Simulation summary

Q: What does r2SCAN give for AgZn<sub>3</sub>InS<sub>5</sub> in P1?
A: The average volume per atom is 21 Å^3/atom.

Q: What does SevenNet-l3i5 (machine-learned potential) give for Ti<sub>5</sub>In in P-62m (+1% biaxial strain in the (0001) plane)?
A: The average volume per atom is 18 Å^3/atom.

Task: estimate the r2SCAN result for BeZrN<sub>2</sub> in P3m1.
Answer: average volume per atom 11 Å^3/atom

Task: estimate the r²SCAN+U result for Ba<sub>4</sub>Y<sub>2</sub>Cu<sub>5</sub>PdO<sub>14</sub> in Pmmm.
Answer: average volume per atom 14 Å^3/atom